formula  symmetry  theory  lightness (L*)  a* value  CIELAB b* (+ yellow, − blue)  C*_ab
HfPdPtIn  F-43m  DFT (r2SCAN)  66  11  -3  11
Sc5Sb4Te  Immm  r2SCAN+rVV10  71  -1  0.00  1
triclinic AuAsTe  P-1  r2SCAN+rVV10  74  2  -1  2
cubic Sc2NiIr  Fm-3m  DFT (r2SCAN)  68  13  8  15